DFT results

* Al2Zn3S6 (R3, #146): r2SCAN ∂Eg/∂p 98.9 meV/GPa, calculated V(dE_g/dV) -5.29 eV, calculated dE_g^dir/d ln V -5.32 eV, bulk modulus 53.4 GPa